Computed values

With r2SCAN+rVV10+SOC, we obtain for MgCd2ZnTe4 (R3m) a calculated E_gap of 1.10 eV.